Computed values

1. Nb6MoRu (I4/mmm, #139): PET-OMAD-S (machine-learned potential) unit cell volume 266.8 Å³, number of formula units Z 2
2. MgHfZn2 (R-3m, #166): r2SCAN unit cell volume (hexagonal axes) 4294 Å³, number of formula units Z 60, volume per atom 17.89 Å³
3. CsLiRe2O8 (P-3, #147): r2SCAN+rVV10 volume of the unit cell 206.3 Å³, number of formula units Z 1
4. SbGa3Se4Te2 (Cm, #8): r2SCAN unit cell volume (20 atoms) 598.1 Å³, volume per atom 29.90 Å³
5. rock-salt YN (Fm-3m): PBE cell volume V 117.4 Å³, number of formula units Z 4
6. FeCu2Ga (P4/mmm, #123): PBEsol unit cell volume 47.02 Å³, number of atoms in the cell 4
7. TlIn3As4 (P3m1, #156): GFN1-xTB (tight binding) conventional cell volume 230.3 Å³, number of atoms in the cell 8, volume per atom 28.79 Å³
8. CuAl3 (P-3m1, #164): EAM (force field) unit-cell volume (Z = 1) 58.67 Å³
9. IrNi (I4_1/amd, #141): HSE06 unit cell volume (8 atoms) 97.83 Å³, volume per atom 12.23 Å³
10. KNa2SnF8 (P2/m): r2SCAN conventional cell volume (Z = 1) 187.6 Å³, volume per atom 15.63 Å³
11. GaSiO3 (P-31m, #162): PET-OMat-S (machine-learned potential) cell volume (Z = 2) 117.9 Å³
12. V3B4 (Immm, #71): PBEsol unit cell volume (Z = 2) 116.7 Å³
13. ScAgZnAl (F-43m, #216): mBEEF volume of the conventional unit cell 271.7 Å³, number of formula units Z 4
14. LiSb2AsO8 (Cmmm, #65): r2SCAN+rVV10 unit-cell volume (24 atoms) 249.1 Å³, volume per atom 10.38 Å³
15. HgCdS2 (P63mc): PBEsol unit cell volume 201.3 Å³, number of atoms in the cell 8
16. In2Te3 (Cc): HSE06 unit-cell volume (20 atoms) 746.6 Å³, volume per atom 37.33 Å³
17. MgTiPd2 (Immm, #71): EAM (force field) conventional cell volume 137.3 Å³, number of atoms in the cell 8
18. La2Al (Pnma, #62): PBEsol cell volume (Z = 4) 349.6 Å³
19. ZrAuIn (F-43m): PET-OMAD-S (machine-learned potential) volume of the unit cell 264.5 Å³, number of formula units Z 4
20. Ti2TaVC4 (R-3m, #166): SG4 volume of the conventional unit cell (hexagonal axes) 236.8 Å³, number of atoms in the cell 24, volume per atom 9.868 Å³
21. Ca6GaGe2 (Immm, #71): r2SCAN unit cell volume 1054 Å³, number of atoms in the cell 36, volume per atom 29.27 Å³
22. Tl4SSe (P-1, #2): r2SCAN unit cell volume 195.5 Å³, number of formula units Z 1
23. MnPd2Al4 (R-3m, #166): PBEsol unit cell volume (hexagonal axes, 21 atoms) 310.6 Å³, volume per atom 14.79 Å³
24. LiTaN2 (P3m1, #156): r2SCAN cell volume 44.52 Å³, number of atoms in the cell 4
25. CsAgBr2 (P4/nmm): r2SCAN+rVV10 cell volume V (8 atoms) 276.9 Å³
26. CaPd3 (R-3m): r2SCAN conventional cell volume (hexagonal axes) 658.1 Å³, number of atoms in the cell 36
27. BiO(NO3) (bismuthyl nitrate) (Pcca, #54): r2SCAN+rVV10 unit cell volume 293.0 Å³, number of formula units Z 4
28. TaNbC2 (C2/m): PBEsol conventional cell volume 175.7 Å³, number of formula units Z 4
29. CaLi9Co2 (P6/mmm, #191): MACE-MPA-0 (machine-learned potential) unit cell volume 216.1 Å³, number of atoms in the cell 12
30. ScGaAl2N4 (P3m1, #156): MACE-MPA-0 (machine-learned potential) volume of the unit cell 94.87 Å³, number of formula units Z 1, volume per atom 11.86 Å³
31. NbO2I (Ama2, #40): rev-vdW-DF2 cell volume V 310.4 Å³, number of atoms in the cell 16, volume per atom 19.40 Å³
32. W2AlSi3 (P4mm, #99): r2SCAN+rVV10 volume of the unit cell 82.50 Å³, number of atoms in the cell 6